{"formula": "Ba2CoNbO6", "sg": "I4/mmm", "xc": "r²SCAN+U", "energy above the convex hull [meV/atom]": 27, "calculated density [g cm⁻³]": 6.51}
{"formula": "BaCuSiTe3", "sg": "Pc", "xc": "r²SCAN+rVV10", "elastic stiffness constant C46 [GPa]": 2.3}
{"formula": "MoO7SeZn2", "sg": "P21", "xc": "vdW-DF2", "calculated E_gap [eV]": 3.51}
{"formula": "Ti6Ni5Pd", "sg": "C2/m", "xc": "r²SCAN", "nearest-neighbour bond length d(Ti–Ni) [angstrom]": 2.48, "nearest-neighbour bond length d(Ti–Pd) [angstrom]": 2.69}
{"formula": "Ag2BGaS4", "sg": "I-4", "case": "conduction-band electrons", "xc": "HSE06 + SOC", "largest ratio of power factor to scattering time at 900 K with a thermopower of at least 100 μV/K in magnitude [×10¹⁰ W/(m K² s)]": 9.6}
{"formula": "CuMg14AlO16", "sg": "P4/mmm", "xc": "r²SCAN", "cv at 298 K [kJ/(kg K)]": 0.864}
{"formula": "Cl6Cs2CuRu", "sg": "P-3m1", "xc": "r²SCAN+rVV10", "ΔEf [eV/atom]": -1.46}
{"formula": "La4Cu6MnS10", "sg": "P-1", "xc": "r²SCAN + SOC", "MAE per unit volume [MJ/m³]": 0.033, "magnetic anisotropy energy (MAE) [meV per magnetic atom]": 0.083}
{"formula": "cubic CdSe(110) grown on rhombohedral SrCN2(11-20)", "xc": "r²SCAN+rVV10", "work of separation [J m⁻²]": 0.765, "shortest interfacial contact distance [angstrom]": 2.29, "dipole-induced potential shift at the interface [eV]": 1.90}
{"formula": "monolayer MoS2 on Sb(01-12)", "xc": "r²SCAN+rVV10", "Wad (unrelaxed) [J m⁻²]": 0.357, "interlayer distance [angstrom]": 3.34, "contact work function [eV]": 4.18, "change in E_vac after adding the 2D layer [eV]": 0.359}
{"formula": "CdCoO6Te", "sg": "P-31c", "xc": "r²SCAN+U", "number of 4d electrons per cadmium atom in filled states": 9.9, "band center ε_4d − E_VBM of occupied Cd states [eV]": -5.92, "number of 3d electrons per cobalt atom in filled states": 6.9, "band center ε_3d − E_VBM of occupied Co states [eV]": -3.51, "number of 5s electrons per tellurium atom in filled states": 0.7, "band center ε_5s − E_VBM of occupied Te states [eV]": -9.43}
{"formula": "Co3InMn2", "sg": "Cmmm", "xc": "PET-OMat-S (machine-learned potential)", "GH [GPa]": 79.88, "polycrystalline Young's modulus (Hill) [GPa]": 204.4, "Poisson's ratio (Voigt–Reuss–Hill average)": 0.279, "polycrystalline longitudinal sound velocity [km s⁻¹]": 5.461, "vt (polycrystal) [km s⁻¹]": 3.022, "Debye temperature (elastic) [K]": 429.6}
{"formula": "Ti3GeO8", "sg": "C222", "case": "Al on Ti's site, site 4k at 0.25 0.25 0.75, in the growth that favours it most", "xc": "r²SCAN with HSE06 band edges", "E_form at the VBM (q = -1) [eV]": 2.64}
{"formula": "N4NbTa2Zr (110) surface", "sg": "P4mm", "case": "4.4 Å film", "xc": "r²SCAN+D3(BJ)-ATM+SOC", "calculated E_gap [eV]": 0.00}
{"formula": "MnRh2Ti", "sg": "P4/mmm", "case": "on the lattice of ScMnRh2", "xc": "WC", "density of electronic states g(E) within roughly 0.2 eV on either side of the Fermi level [states/eV per atom]": 0.524, "average vF [10⁵ m/s]": 3.289, "electron spin polarization in an energy window around EF [%]": 6.18, "largest atomic spin magnetic moment [μ_B]": 3.628, "E_MAE (easy axis > 0) [meV/atom]": 0.000, "MAE per unit volume (positive for easy-axis anisotropy) [MJ/m³]": -0.003}
{"formula": "Cd3HgSe4", "sg": "P-43m", "xc": "r²SCAN+rVV10", "V/N [A^3/atom]": 28.5}
{"formula": "AgGeIO6", "sg": "P-31c", "xc": "r²SCAN", "average QTAIM charge of Ag [e]": 0.82, "average QTAIM charge of Ge [e]": 2.52, "average QTAIM charge of I [e]": 3.55, "average QTAIM charge of O [e]": -1.15}
{"formula": "elemental bismuth", "sg": "I4/mmm", "xc": "r²SCAN+rVV10", "N(EF) [per eV per atom]": 0.48}
{"formula": "Co3Fe4Pd", "sg": "I4/mmm", "case": "Ru dopant on a Co site (Ru_Co) (next to 4 Co and 8 Fe), 1 in 12", "xc": "PBEsol", "density of electronic states g(E) within roughly 0.4 eV on either side of the Fermi level [states/eV per atom]": 0.900, "electron spin polarization in an energy window around EF [%]": -51.81, "total spin moment ms of the cell [μ_B]": 65.47, "largest atomic spin magnetic moment [μ_B]": 2.823}
{"formula": "GaAl7O12", "sg": "R-3", "case": "(10-11) surface, ending in 4 O over GaAl3", "xc": "r²SCAN", "surface energy γ [J m⁻²]": 1.85}
{"formula": "amorphous zinc tungsten tin oxide (W/(Zn+W+Sn) = 0.19, Sn/(Zn+W+Sn) = 0.12)", "xc": "r²SCAN+rVV10", "remark": "a learned potential made the glass; this method failed its lab check; its conductivities tend to be low", "κAF(100 K) [W m-1 K-1]": 0.412, "κAF(150 K) [W m-1 K-1]": 0.525, "κAF(200 K) [W m-1 K-1]": 0.599, "κAF(250 K) [W m-1 K-1]": 0.649, "κAF(400 K) [W m-1 K-1]": 0.728, "κAF(500 K) [W m-1 K-1]": 0.753}
{"formula": "D0a Cu3Al(100) grown on trigonal Ho2O2Se(0001)", "xc": "r²SCAN+rVV10", "shortest interfacial contact distance [angstrom]": 1.85, "dipole-induced potential shift at the interface [eV]": 1.26}
{"formula": "tetragonal Fe2B(001)/monoclinic La2SiO5(100)", "xc": "r²SCAN+rVV10 with HSE06 band edges", "remark": "this method failed a lab check: a barrier's change between two metals on one substrate", "n-type SBH [eV]": 2.20, "p-type SBH [eV]": 4.05}
{"formula": "Ga4Sb2SeSn", "sg": "I-42m", "case": "Sb-on-Sn antisite (Sb_Sn)", "xc": "r²SCAN+rVV10 with HSE06 band edges", "ε(+/0) − Ev [eV]": 0.67, "Ec − ε(+/0) [eV]": 0.00}